We ran r2SCAN+rVV10 on AgPuRbSSe2 in No. 11 and found that its occupied Pu 5f band center relative to the Fermi level is -1.62 eV, its selenium 4p occupation number per atom is 4.6, its occupied Se 4p band center relative to the Fermi level is -2.14 eV, its sulfur 3p occupation number per atom is 4.5 and its occupied S 3p band center relative to the Fermi level is -2.73 eV.